Calculations on Ca3Pd2Al2 in Pbcm, No. 57 with DFT-r2SCAN yield a ρλ product along the least favorable axis of 60.1 ×10⁻¹⁶ Ω m².